First-principles data

When VRu2Ni (P4/mmm, #123) is calculated with r2SCAN, the unit cell volume is 50.28 Å³ and the number of atoms in the cell is 4.
When ordered Sc1.5In0.5ZrN3 (P-3m1, #164) is calculated with r2SCAN, the unit cell volume is 154.2 Å³ and the number of atoms in the cell is 12.
When Li3CoF5 (P-1, #2) is calculated with r2SCAN+U, the cell volume (36 atoms) is 354.2 Å³.
When SiO2 (Aea2) is calculated with PBE, the unit-cell volume is 468.4 Å³ and the number of atoms in the cell is 36.
When NbMoWReS8 (Pmm2, #25) is calculated with rev-vdW-DF2, the volume of the unit cell is 214.3 Å³ and the number of formula units Z is 1.
When Ti4RuFe3 (I4/mmm, #139) is calculated with PBEsol, the cell volume V is 411.0 Å³ and the number of atoms in the cell is 32.
We ran r2SCAN-L on Heusler Pd2ZrAl (Fm-3m, #225) and found that its volume of the unit cell is 267.7 Å³, its number of atoms in the cell is 16 and its volume per atom is 16.73 Å³.
When LaPd5 (P6/mmm, #191) is calculated with PBE, the unit cell volume (6 atoms) is 113.0 Å³.
We ran r2SCAN on HfZrSb (I4/mmm, #139) and found that its unit cell volume (Z = 4) is 267.2 Å³.
When ScAlSb2 (P4/mmm, #123) is calculated with SevenNet-l3i5 (machine-learned potential), the volume of the conventional unit cell (4 atoms) is 101.1 Å³ and the volume per atom is 25.27 Å³.
We ran PBE on wurtzite InN (P6_3mc, #186) and found that its unit cell volume (Z = 2) is 64.45 Å³.
We ran r2SCAN+D4 on C4H6N4O3S2 (P-1) and found that its unit cell volume (Z = 2) is 400.3 Å³.
We ran r2SCAN on Mn4Ni3CuP4 (P-43m) and found that its volume of the unit cell is 166.1 Å³ and its number of formula units Z is 1.
We ran PBEsol on BAl3As4 (R3m, #160) and found that its conventional cell volume (hexagonal axes, Z = 3) is 495.3 Å³.
We ran PBEsol on ordered YSc0.5Ga0.5N2 (R3m, #160) and found that its unit-cell volume (hexagonal axes) is 294.2 Å³, its number of atoms in the cell is 24 and its volume per atom is 12.26 Å³.
When Sb4GaAs5 (I-4, #82) is calculated with r2SCAN, the unit cell volume is 556.9 Å³, the number of formula units Z is 2 and the volume per atom is 27.84 Å³.